1. Mg$_6$GeO$_8$ (Fm-3m): r2SCAN+rVV10 (remark: doubtful: it includes the strain energy of another functional's geometry) formation energy per atom -2.88 eV/atom
2. Mn$_2$IrSn (F-43m): r²SCAN (remark: not the ground state) formation energy per atom -0.21 eV/atom
3. LaPt$_2$B (P6$_2$22): r²SCAN formation energy per atom -1.00 eV/atom
4. Ag2WO4 (Pnn2): vdW-DF2 formation energy per atom -1.58 eV/atom [measured: Ag2WO4 (phase not stated): formation enthalpy = -221.2 kcal/mol (298 K)]
5. Zr2MoRh (Fm-3m): r²SCAN formation energy per atom -0.46 eV/atom
6. AcScMoO$_6$ (P312): r²SCAN formation energy per atom -3.12 eV/atom
7. Mn$_4$Zn$_3$GaSi$_4$ (Amm2): r²SCAN formation energy per atom -0.12 eV/atom
8. CsIBr$_6$ (R-3m): r²SCAN formation energy per atom -0.67 eV/atom
9. Nb3PbO6 (P6322): GGA-PBEsol formation energy per atom -2.34 eV/atom
10. BaPd$_2$SnP (P4/nmm): r²SCAN formation energy per atom -0.79 eV/atom
11. GaP (P-6m2): rSCAN formation energy per atom 0.11 eV/atom [measured: GaP (zincblende, F-43m): formation enthalpy = -100.4 kJ/mol, or -0.5203 eV/atom (298.15 K)]
12. PtIrO$_4$ (Cmmm): r²SCAN formation energy per atom -0.76 eV/atom
13. C$_2$H$_8$Hg$_3$NSb$_3$Se$_8$ (Aem2): r2SCAN+rVV10 formation energy per atom -0.25 eV/atom
14. Ag2Au2Zn5 (C2/m): r²SCAN formation energy per atom -0.08 eV/atom
15. MgY2SiO6 (R-3): HSE (remark: doubtful: it includes the strain energy of another functional's geometry) formation energy per atom -3.33 eV/atom
16. NbW$_3$Te$_8$, atomically thin sheet: PET-MAD-S 1.6 (machine-learned potential) formation energy per atom -0.20 eV/atom